Crystal & Symmetry & Theory & Result \\
\hline
monoclinic cesium tin sulfide (Cs$_2$SnS$_2$) & #14 & r2SCAN+rVV10 & centroid of the occupied S 3p PDOS (E$_{VBM}$ = 0) -1.93 eV \\
monoclinic AmGeRbS$_4$ & #4 & r2SCAN+rVV10 & centroid of the occupied Ge 4s PDOS (E$_{VBM}$ = 0) -10.16 eV; 4p orbital population per Ge atom (occupied states) 2.2; 3p orbital population per S atom (occupied states) 4.6; centroid of the occupied S 3p PDOS (E$_{VBM}$ = 0) -2.32 eV \\
rhombohedral As$_4$CdIn$_4$S & #160 & r2SCAN+rVV10 & centroid of the occupied As 4s PDOS (E$_{VBM}$ = 0) -10.67 eV; 4p orbital population per As atom (occupied states) 3.8; centroid of the occupied As 4p PDOS (E$_{VBM}$ = 0) -2.57 eV; 3p orbital population per S atom (occupied states) 5.0; centroid of the occupied S 3p PDOS (E$_{VBM}$ = 0) -3.30 eV \\
monoclinic potassium tin sulfide (KSnS$_4$) & #14 & r2SCAN+rVV10 & centroid of the occupied S 3p PDOS (E$_{VBM}$ = 0) -2.80 eV \\